Formula  Functional  Remark  Bulk static εzz of the film material (z along the film normal)  Clamped-ion bulk permittivity of the film material in the film thickness direction
Fm-3m MgO(100) on Pm-3m NiAl(110)  r2SCAN+rVV10  this method missed its lab check  9.38  3.01
MgF₂ (101) [P4₂/mnm]/Ir (111) [Fm3̄m]  r2SCAN+rVV10  this method missed its lab check  4.72  1.98